Computed values

According to DFT-r2SCAN, Ru2LaGe2(101) surface [I4/mmm] (a half layer of La termination above Ru) has a tensile surface stress averaged over directions of 0.7 N/m.

At the DFT-r2SCAN level, Rh3W(10-10) surface [P63/mmc] (2 Rh termination above WRh) shows a tensile surface stress averaged over directions of 2.4 N/m.

According to DFT-r2SCAN, GaRhFeHf(110) surface [F-43m] (GaRhFeHf termination above GaRhFeHf) has a tensile surface stress averaged over directions of 1.8 N/m.

According to DFT-r2SCAN, Os2NdSi2(001) surface [I4/mmm] (a half layer of Nd termination above Si) has a tensile surface stress averaged over directions of 0.1 N/m.

According to DFT-r2SCAN, the (010) surface of alpha-AgF2 [Pbca] (ending in F over Ag) has a tensile surface stress averaged over directions of -0.7 N/m.

At the DFT-r2SCAN level, the (001) surface of Cs2GaH3P4O14 [P21/c] (ending in O over H) shows a tensile surface stress averaged over directions of 0.2 N/m.

According to DFT-r2SCAN, Au2P3(010) surface [C2/m] (a half layer of Au termination above 2 P) has a tensile surface stress averaged over directions of 0.1 N/m.